We ran r2SCAN meta-GGA on the (011) surface of Y2Zn3Ge in Pmc21 and found that its E$_{ads}$(N) from r2SCAN is -1.58 eV.